KZnBi (P4/nmm) / r2SCAN+rVV10 / volume of the conventional unit cell: 179.7 Å³ / number of formula units Z: 2
rhombohedral Al4CuNi2 (R3m) / EAM (force field) (remark: doubtful: it relaxed to a cell whose proportions differ from the given one's by over 8%) / volume of the unit cell (hexagonal axes, Z = 3): 303.0 Å³ / volume per atom: 14.43 Å³